Calculated properties

At the PBEsol level, tetragonal Zn₄P₂S [P4/mmm, No. 123] shows a unit cell volume (7 atoms) of 120.2 Å³ and a volume per atom of 17.16 Å³.
According to PBEsol, CuAl3 [Pm-3m] has a unit cell volume of 58.76 Å³ and a number of atoms in the cell of 4.
According to HSE06, orthorhombic MgTa₂N₄ [Cmcm, No. 63] has a volume of the unit cell of 309.1 Å³ and a number of atoms in the cell of 28.
At the LAK level, EuPd2Si2 [I4/mmm] shows a unit cell volume of 184.3 Å³ and a number of formula units Z of 2.
According to r2SCAN+rVV10, monoclinic Cs₃FeO₃ [C2/m, No. 12] has a cell volume of 635.3 Å³ and a number of formula units Z of 4.
At the PBE level, tetragonal Tb₄MnSb₂ [I4/m, No. 87] shows a cell volume V of 789.3 Å³ and a number of formula units Z of 4.
At the r2SCAN level, orthorhombic Ag₄InGa [Cmcm, No. 63] shows a volume of the unit cell of 433.7 Å³ and a number of formula units Z of 4.
At the r2SCAN level, LiAsF6 [R-3m] shows a volume of the unit cell (hexagonal axes, 24 atoms) of 351.8 Å³.
According to AM05, orthorhombic Pb₄SeS₃ [Cmmm, No. 65] has a unit cell volume of 424.2 Å³ and a number of formula units Z of 2.
According to PBE, monoclinic Hf₃MoSi₄ [Pm, No. 6] has a unit cell volume (8 atoms) of 131.5 Å³ and a volume per atom of 16.44 Å³.
According to PBEsol, tetragonal CuInGeS₄ [I4̄, No. 82] has a cell volume V (Z = 2) of 304.3 Å³.
At the optB86b-vdW level, NbSe2Br2 [C2/m] shows a cell volume of 512.6 Å³ and a number of atoms in the cell of 20.
At the PBEsol level, monoclinic GaAlO₃ [Cm, No. 8] shows a unit cell volume of 200.0 Å³ and a number of atoms in the cell of 20.
According to optPBE-vdW, Mg5Y [P4/mmm] has a cell volume of 145.5 Å³ and a number of atoms in the cell of 6.
According to r2SCAN, Ca7SnN6 [Ibam] has a cell volume V of 944.7 Å³ and a number of formula units Z of 4.
According to PBE+D3(BJ), CuAu-ordered InGaSb₂ has a volume of the unit cell of 127.5 Å³, a number of formula units Z of 1 and a volume per atom of 31.87 Å³.